First-principles data

BaPbSO₆ (space group P312) by DFT (PBEsol) → lowest optical-branch frequency at the BZ center (negative for an imaginary mode) 70.26 cm-1, mean high-frequency relative permittivity 4.354, zero-frequency electronic refractive index (directional average) 2.087
HfTi₂InC (space group P4/mmm) by HSE06 hybrid DFT → lowest optical-branch frequency at the BZ center (negative for an imaginary mode) 122.2 cm-1
Re2S3Te (space group Pm) by HSE06+D3(BJ) → lowest optical-branch frequency at the BZ center (negative for an imaginary mode) 115.2 cm-1
MoPt₂Ag (space group P4/mmm) by EAM (force field) → lowest optical-branch frequency at the BZ center (negative for an imaginary mode) 63.25 cm-1
CuTl₃Sb₂Te₂ (space group P4̄m2) by PET-OMAD-S (machine-learned potential) → lowest optical-branch frequency at the BZ center (negative for an imaginary mode) 22.62 cm-1
SnSe (tin selenide) (space group R3̄m), in the unit cell of GeSe by DFT-LDA → lowest optical-branch frequency at the BZ center (negative for an imaginary mode) 75.97 cm-1
Sc₃Ni₂Hg (space group P4/mmm) by BLYP → lowest optical-branch frequency at the BZ center (negative for an imaginary mode) 66.53 cm-1
BaMgBiF (space group P4/nmm), -2% (001) biaxial strain by r2SCAN+D3(BJ) → lowest optical-branch frequency at the BZ center (negative for an imaginary mode) 64.12 cm-1, mean high-frequency relative permittivity 7.065, zero-frequency electronic refractive index (directional average) 2.658
Fe2CoGe (space group P4/mmm) by HSE06 hybrid DFT (remark: doubtful) → lowest optical-branch frequency at the BZ center (negative for an imaginary mode) 172.4 cm-1
WPtRu (space group P4/nmm) by r2SCAN meta-GGA → lowest optical-branch frequency at the BZ center (negative for an imaginary mode) 49.19 cm-1
SrAg2PbCl6 (space group R-3), +1.5% uniaxial strain along [1-100] by DFT (PBEsol) → lowest optical-branch frequency at the BZ center (negative for an imaginary mode) 34.36 cm-1
LiTaF₆ (lithium hexafluorotantalate) (space group C2/m) by r2SCAN meta-GGA → lowest optical-branch frequency at the BZ center (negative for an imaginary mode) -27.50 cm-1, mean high-frequency relative permittivity 2.059, zero-frequency electronic refractive index (directional average) 1.435
Ru₂AlCu (space group R3̄m) by r2SCAN meta-GGA → lowest optical-branch frequency at the BZ center (negative for an imaginary mode) 79.87 cm-1
Cu₂HgTiSe₂Te₂ (space group C2) by MACE-MPA-0 (machine-learned potential) → lowest optical-branch frequency at the BZ center (negative for an imaginary mode) 30.42 cm-1
Mn₄FePtPd₄ (space group P4mm) by MACE-MPA-0 (machine-learned potential) (remark: not the ground state; doubtful: it relaxed to a cell whose proportions differ from the given one's by over 8%) → lowest optical-branch frequency at the BZ center (negative for an imaginary mode) 56.44 cm-1
Ca₂ScAg₃ (space group P4/mmm) by DFT (PBEsol) → lowest optical-branch frequency at the BZ center (negative for an imaginary mode) 58.92 cm-1, e-ph resistivity at room temperature (I ∥ ab) 14.34 μΩ cm, phonon-induced electrical resistivity in the c direction at room temperature 21.95 μΩ cm, λ 0.302, electron MFP at room temperature 7.511 nm
HfTiN₂S (space group I4mm), -0.5% (001) biaxial strain by HSE06 hybrid DFT → lowest optical-branch frequency at the BZ center (negative for an imaginary mode) 55.18 cm-1
Al₅BN₆ (space group P31m), +3% axial strain in the [0001] direction by r2SCAN meta-GGA → lowest optical-branch frequency at the BZ center (negative for an imaginary mode) 260.4 cm-1, average κL at room temperature 109.7 W m⁻¹ K⁻¹, basal-plane (⊥ c) lattice thermal conductivity at room temperature 110.7 W m⁻¹ K⁻¹, lattice thermal conductivity in the c direction at room temperature 107.7 W m⁻¹ K⁻¹, average lattice thermal conductivity of the isotopically pure crystal at room temperature 110.3 W m⁻¹ K⁻¹
RbNaCu₂H₄ (space group F4̄3m) by PET-OMat-S (machine-learned potential) → lowest optical-branch frequency at the BZ center (negative for an imaginary mode) -186.7 cm-1
La₂PtSe (space group R3̄m) by PET-OMat-S (machine-learned potential) → lowest optical-branch frequency at the BZ center (negative for an imaginary mode) 65.66 cm-1
K₂MgSiS₄ (space group I4̄2m) by AM05 → lowest optical-branch frequency at the BZ center (negative for an imaginary mode) 74.02 cm-1
Nb6WSi (space group Pm-3) by HSEsol → lowest optical-branch frequency at the BZ center (negative for an imaginary mode) 127.1 cm-1
LaYAl₂In₂ (space group P3̄m1) by PET-OMAD-S (machine-learned potential) → lowest optical-branch frequency at the BZ center (negative for an imaginary mode) 10.39 cm-1
InAl4Sb4As (space group R3m) by r2SCAN meta-GGA → lowest optical-branch frequency at the BZ center (negative for an imaginary mode) 32.44 cm-1
Ni₅GeSn (space group P4/mmm) by PET-OMat-S (machine-learned potential) → lowest optical-branch frequency at the BZ center (negative for an imaginary mode) 109.5 cm-1
Ga5P3Sb2 (space group R3m), +1.6% uniaxial strain along [11-20] by DFT (PBEsol) → lowest optical-branch frequency at the BZ center (negative for an imaginary mode) 35.52 cm-1
LuAsTe (space group P4/nmm) by DFT (PBEsol) → lowest optical-branch frequency at the BZ center (negative for an imaginary mode) 52.12 cm-1
MgSr2Al7 (space group P-4m2) by DFT (PBEsol) → lowest optical-branch frequency at the BZ center (negative for an imaginary mode) 64.63 cm-1, e-ph resistivity at room temperature (I ∥ ab) 13.92 μΩ cm, phonon-induced electrical resistivity in the c direction at room temperature 77.03 μΩ cm, λ 0.227, electron MFP at room temperature 15.10 nm
SrMgAgSn₂ (space group I4̄m2) by DFT (PBEsol) → lowest optical-branch frequency at the BZ center (negative for an imaginary mode) 38.74 cm-1
LiGeP (space group R3m) by PET-OMAD-S (machine-learned potential) → lowest optical-branch frequency at the BZ center (negative for an imaginary mode) -147.5 cm-1
Pb₄MgS₅ (space group R3̄m), 0.5 GPa by PET-MAD-S 1.6 (machine-learned potential) → lowest optical-branch frequency at the BZ center (negative for an imaginary mode) 33.00 cm-1
HgCd5S4Te2 (space group R3) by DFT (PBEsol) → lowest optical-branch frequency at the BZ center (negative for an imaginary mode) 30.11 cm-1